DFT results

With r²SCAN+rVV10, we obtain for PI3 (P6_3) a volume of 39 Å³/atom.
With HSE06 hybrid DFT, we obtain for KLi2Bi (Pmmn) a volume of 29 Å³/atom.
Calculations on InNbP2O8 (C2/m) (at 3 GPa) with DFT (PBEsol) yield a volume of 14 Å³/atom.
Calculations on C22H26O4 (P-1) with r²SCAN+rVV10 yield a volume of 9 Å³/atom.
Calculations on ScPtAgIn (F-43m) with DFT (PBEsol) yield a volume of 18 Å³/atom.
Calculations on InAl2BN4 (P-42m) (+1% biaxial strain in the (001) plane) with optB88-vdW yield a volume of 11 Å³/atom.
With r2SCAN meta-GGA, we obtain for Cd3O2F2 (P2_1/c) a volume of 15 Å³/atom.
With DFT (PBEsol), we obtain for W5TiNi2 (P-4m2) a volume of 14 Å³/atom.